Q: What does DFT-r2SCAN give for Be₂Mg₂La₃Si₄ (space group Pmmm)?
A: The magnetic moment is 0.00 μB per formula unit.

Task: estimate the HISS result for Pt₃Ir₄Fe₂ (space group C2/m) (remark: not the ground state).
Answer: magnetic moment 9.50 μB per formula unit